Computed values

CuAg₃S₂ (P1) was studied in r²SCAN, where its shear modulus equals 8.2 GPa, its tensile modulus equals 23.0 GPa, its Poisson's ratio equals 0.40, its ρ equals 5.98 g/cc, its bulk modulus under hydrostatic loading equals 20.5 GPa and its universal anisotropy factor AU equals 6.8. In the lab, CuAg3S2 (jalpaite, I41/amd) shows a density of 6.827 g/cm³ (calculated from X-ray cell).